First-principles data

orthorhombic BiBO, Be substitutional on B (BeB), 4a site (0.0, 0.82, 0.08), most favorable growth conditions for the defect / r2SCAN with HSE06 band edges (remark: further charges may be stable) / formation energy (EF = Eg/2): -0.32 eV
scheelite calcium tungsten oxide, Ca self-interstitial (Caᵢ), optimal growth conditions for forming the defect / r2SCAN with HSE06 band edges (remark: further charges may be stable) / formation energy (EF = Eg/2): 2.30 eV
β-silicon nitride, Na interstitial (Naᵢ), optimal growth conditions for forming the defect / r2SCAN with HSE06 band edges (remark: further charges may be stable) / formation energy (EF = Eg/2): 0.76 eV
Ag2CdSnSeS3 (Cm), Li on Cd's site, in the growth that favours it most / r2SCAN+rVV10 with HSE06 band edges / formation energy (EF = Eg/2): 0.41 eV
Zn₂BeO₃ (No. 44), Tb substitutional on Zn (TbZn), optimal growth conditions for forming the defect / r2SCAN with HSE06 band edges / formation energy (EF = Eg/2): 0.83 eV
pyrite-type MgSe₂, P substitutional on Se (PSe), optimal growth conditions for forming the defect / r2SCAN with HSE06 band edges / formation energy (EF = Eg/2): 2.08 eV
osmium ditelluride (OsTe₂) (No. 58), H interstitial (Hᵢ), optimal growth conditions for forming the defect / r2SCAN with HSE06 band edges / formation energy (EF = Eg/2): 1.43 eV
iridium triarsenide (IrAs₃) (No. 204), As monovacancy (VAs), optimal growth conditions for forming the defect / r2SCAN with HSE06 band edges (remark: further charges may be stable) / formation energy (EF = Eg/2): 2.91 eV
BaSi₇N₁₀ (No. 7), K substitutional on Ba (KBa), optimal growth conditions for forming the defect / r2SCAN with HSE06 band edges (remark: further charges may be stable) / formation energy (EF = Eg/2): 0.11 eV
In3GaP4 (P-43m), C on P's site, in the growth that favours it most / r2SCAN with HSE06 band edges / formation energy (EF = Eg/2): 2.23 eV
Sr2MgBiSb (Cmc21), Sr on Mg's site, in the growth that favours it most / r2SCAN+rVV10 with HSE06 band edges / formation energy (EF = Eg/2): 0.83 eV
Sr2CaO3 (P-3m1), F on O's site, site 2d at 1/3 2/3 0.85, in the growth that favours it most / r2SCAN with HSE06 band edges / formation energy (EF = Eg/2): -1.07 eV
Cd2ZnTe2Se (Cmc21), Se vacancy, in the growth that favours it most / r2SCAN+rVV10 with HSE06 band edges / formation energy (EF = Eg/2): 1.34 eV
B3 magnesium sulphide, S self-interstitial (Sᵢ), optimal growth conditions for forming the defect / r2SCAN with HSE06 band edges / formation energy (EF = Eg/2): 1.56 eV
RbNa₂TmF₆ (No. 146), O substitutional on F (OF), Wyckoff site 9b, x = 0.01, y = 0.34, z = 0.13, growth conditions minimizing the defect formation energy / r2SCAN with HSE06 band edges / formation energy (EF = Eg/2): 1.76 eV
21R-silicon carbide (No. 160), N substitutional on C (NC), 3a site (0, 0, 0.13), most favorable growth conditions for the defect / r2SCAN with HSE06 band edges / formation energy (EF = Eg/2): 0.08 eV